DFT results

With GFN1-xTB (tight binding), we obtain for monoclinic Al$_{3}$Ga$_{3}$NP$_{3}$As$_{2}$ [Pm] a cell volume V of 245.0 Å³ and a number of formula units Z of 1.
With r²SCAN, we obtain for trigonal La$_{2}$O$_{3}$ [P-3m1] a cell volume V (Z = 1) of 81.85 Å³ and a volume per atom of 16.37 Å³.
With PBE+U, we obtain for orthorhombic KFe$_{3}$F$_{10}$ [Pma2] a cell volume V of 369.9 Å³ and a number of formula units Z of 2.
With GGA-PBEsol, we obtain for Au3Pd2 [Immm] a cell volume V of 159.6 Å³ and a number of formula units Z of 2.